Simulation summary

According to RPA@r²SCAN, YSO (space group P1, #1) (Cm-ordered, unlike-pair fraction 64%) (remark: doubtful: it includes the strain energy of another functional's geometry) has an E_rel (reference: Cm ordering, 82% unlike pairs) of 40.08 meV atom⁻¹.
At the DFT (PBEsol) level, NiAg2Cu2Ir2 intermetallic (space group P1, #1) (Cm-ordered, unlike-pair fraction 46%) shows an E_rel (reference: Cm ordering, 82% unlike pairs) of -98.80 meV atom⁻¹.